DFT results

PBEsol run on Hf2N2S [P-3m1] finished: unit-cell volume = 70.11 Å³, number of atoms in the cell = 5, volume per atom = 14.02 Å³